DFT results

crystal & symmetry & experiment & method & remark & result \\
\hline
ZrTi$_{2}$Pd$_{5}$ & Imm2 & - & r2SCAN & - & density 9.264 g/cm³; mean distance to the nearest neighbour 2.690 Å; lattice constant a 4.728 Å; lattice constant b 4.731 Å; lattice constant c 23.05 Å; mean distance from Ti to its 14 nearest neighbours 2.948 Å \\
amorphous Sb33As17Se50 & - & - & r2SCAN+rVV10 & a learned potential made the glass & density 5.18 g/cm³ \\
LiIn$_{4}$Al$_{3}$As$_{6}$Te$_{2}$ & P$\bar{4}$ & - & r2SCAN+rVV10 & - & density 4.84 g/cm³; energy above competing phases 18 meV/atom; cohesive energy 3.46 eV/atom \\
Sr$_{2}$CaWN$_{4}$ & Pmn2$_{1}$ & - & r2SCAN & elastically unstable & density 5.10 g/cm³ \\
Sr$_{4}$Co$_{3}$RuO$_{12}$ & P2/m & - & r2SCAN+U & - & density 5.78 g/cm³; energy above competing phases 24 meV/atom; states at Fermi level 0.24 per eV per atom \\
GeSbSe glass (atomic ratio Ge:Sb:Se = 35:14:51) & - & - & r2SCAN+rVV10 & a learned potential made the glass & density 4.87 g/cm³ \\
InAl$_{6}$As$_{3}$Sb$_{4}$ & R3m & - & r2SCAN & - & density 4.286 g/cm³; mean distance to the nearest neighbour 2.572 Å; lattice constant a 4.255 Å; lattice constant c 73.28 Å; mean distance from the Al site to its 4 nearest neighbours 2.597 Å \\
V$_{4}$SbTe$_{8}$ & F$\bar{4}$3m & - & r2SCAN+rVV10 & - & density 6.15 g/cm³ \\
Gd$_{2}$Zr$_{2}$O$_{7}$ (gadolinium zirconate) & Ama2 & - & r2SCAN & - & density 6.91 g/cm³; energy above competing phases 22 meV/atom; cohesive energy 7.32 eV/atom \\
Al$_{33.9}$Si$_{5.1}$O$_{61}$ glass & - & - & r2SCAN+rVV10 & a learned potential made the glass & density 3.06 g/cm³ \\
Fe$_{3}$CoGa & R$\bar{3}$m & - & r2SCAN & - & density 8.33 g/cm³; energy above competing phases 38 meV/atom; cohesive energy 4.45 eV/atom; states at Fermi level 0.58 per eV per atom \\
NbWCo$_{2}$ & P$\bar{3}$ & - & r2SCAN & - & density 11.67 g/cm³; energy above competing phases 51 meV/atom; cohesive energy 5.98 eV/atom; states at Fermi level 0.53 per eV per atom \\
non-crystalline Co64Zr17Fe7B12 & - & - & r2SCAN & a learned potential made the glass & density 7.96 g/cm³ \\
Zr$_{24}$Hf$_{5.3}$Si$_{4}$O$_{66.7}$ glass & - & - & r2SCAN+rVV10 & a learned potential made the glass & density 5.788 g/cm³; Young's modulus 137.460 GPa; mean coordination of the cations 6.230; mean bond length 2.093 Å; formation energy -3.585 eV/atom \\
La–Hf–Zr–Si–O–N glass (22 at.% La, 8.5 at.% Hf, 6.2 at.% Zr, 1.9 at.% Si, 51.5 at.% O and 9.8 at.% N) & - & - & r2SCAN+rVV10 & a learned potential made the glass & density 6.575 g/cm³; Young's modulus 98.489 GPa; mean coordination of the cations 6.104; mean bond length 2.327 Å; formation energy -3.325 eV/atom \\
TiB (titanium monoboride) & Cmmm & TiB (Pnma): density = 4.57 g/cm³, cohesive energy = 279 kcal/mol, or 6.05 eV per atom (298 K) & r2SCAN & - & density 4.36 g/cm³; cohesive energy 6.18 eV/atom; states at Fermi level 0.301 per eV per atom \\